{"compound": "GaNa2BS4", "space_group": "I-4", "method": "r2SCAN shifted to the HSE06 gap", "photon energy at which the direct absorption coefficient reaches 1 μm⁻¹ [eV]": 4.43, "calculated absorption onset relative to the band gap [eV]": 0.14, "photon energy at which the direct absorption coefficient reaches 10 μm⁻¹ [eV]": 4.82, "α at 589 nm (direct transitions only) [per μm]": 0.00, "ideal solar cell efficiency for a 0.5 μm thick absorber with direct absorption only [%]": 0.0}
{"compound": "Ba3EuBr4F4", "space_group": "P4mm", "method": "r2SCAN+rVV10 shifted to the HSE06 gap", "photon energy at which the direct absorption coefficient reaches 1 μm⁻¹ [eV]": 4.39, "calculated absorption onset relative to the band gap [eV]": 1.10, "photon energy at which the direct absorption coefficient reaches 10 μm⁻¹ [eV]": 8.43, "α at 589 nm (direct transitions only) [per μm]": 0.00, "ideal solar cell efficiency for a 0.5 μm thick absorber with direct absorption only [%]": 0.3}
{"compound": "C3H9NO3S", "space_group": "P212121", "method": "r2SCAN+rVV10 shifted to the HSE06 gap", "photon energy at which the direct absorption coefficient reaches 1 μm⁻¹ [eV]": 7.88, "calculated absorption onset relative to the band gap [eV]": 0.25, "photon energy at which the direct absorption coefficient reaches 10 μm⁻¹ [eV]": 8.64, "α at 589 nm (direct transitions only) [per μm]": 0.00, "ideal solar cell efficiency for a 0.5 μm thick absorber with direct absorption only [%]": 0.0}
{"compound": "MoIn2CsF8", "space_group": "P-1", "method": "r2SCAN+U shifted to the HSE06 gap", "photon energy at which the direct absorption coefficient reaches 1 μm⁻¹ [eV]": 3.81, "calculated absorption onset relative to the band gap [eV]": 0.24, "photon energy at which the direct absorption coefficient reaches 10 μm⁻¹ [eV]": 4.52, "α at 589 nm (direct transitions only) [per μm]": 0.00, "ideal solar cell efficiency for a 0.5 μm thick absorber with direct absorption only [%]": 0.5}
{"compound": "NiCaAs2O7", "space_group": "P21/c", "method": "r2SCAN+U shifted to the HSE06 gap", "photon energy at which the direct absorption coefficient reaches 1 μm⁻¹ [eV]": 5.09, "calculated absorption onset relative to the band gap [eV]": 0.31, "photon energy at which the direct absorption coefficient reaches 10 μm⁻¹ [eV]": 5.70, "α at 589 nm (direct transitions only) [per μm]": 0.00, "ideal solar cell efficiency for a 0.5 μm thick absorber with direct absorption only [%]": 0.0}
{"compound": "ferroelectric Sn2P2S6", "method": "r2SCAN shifted to the HSE06 gap", "photon energy at which the direct absorption coefficient reaches 1 μm⁻¹ [eV]": 3.00, "calculated absorption onset relative to the band gap [eV]": 0.18, "photon energy at which the direct absorption coefficient reaches 10 μm⁻¹ [eV]": 3.23, "α at 589 nm (direct transitions only) [per μm]": 0.00, "ideal solar cell efficiency for a 0.5 μm thick absorber with direct absorption only [%]": 4.6}
{"compound": "C13H15NO", "space_group": "P-1", "method": "r2SCAN+rVV10 shifted to the HSE06 gap", "photon energy at which the direct absorption coefficient reaches 1 μm⁻¹ [eV]": 4.60, "calculated absorption onset relative to the band gap [eV]": 0.08, "photon energy at which the direct absorption coefficient reaches 10 μm⁻¹ [eV]": 4.65, "α at 589 nm (direct transitions only) [per μm]": 0.00, "ideal solar cell efficiency for a 0.5 μm thick absorber with direct absorption only [%]": 0.0}
{"compound": "HfInRbF6", "space_group": "P-31c", "method": "r2SCAN shifted to the HSE06 gap", "photon energy at which the direct absorption coefficient reaches 1 μm⁻¹ [eV]": 3.27, "calculated absorption onset relative to the band gap [eV]": 0.00, "photon energy at which the direct absorption coefficient reaches 10 μm⁻¹ [eV]": 3.45, "α at 589 nm (direct transitions only) [per μm]": 0.00, "ideal solar cell efficiency for a 0.5 μm thick absorber with direct absorption only [%]": 2.4}